DFT results

compound & symmetry & system & method & result \\
\hline
GaInTe$_{2}$ & No. 186 & ultrathin sheet, 2-layer slab & r²SCAN+D3(BJ)-ATM & cleavage energy 0.21 J/m² \\
KCo2As2 & I4/mmm & double counting: fixed, kelvin: 600 & PBEsol+DMFT at 600 K with a fixed double counting & magnetic ions' share of the states at the poorer edge of the gap by DMFT, taken as 0 if there is no gap or a wide band sets it 0.0 % \\